Formula; Symmetry; System; Functional; Computed bandgap [eV]
TaNbO5; Pmn21; +3% biaxial strain in the (001) plane; DFT-PBEsol; 2.09
cubic ZrHg; No. 221; ISPIN = 1; DFT-r2SCAN; 0.00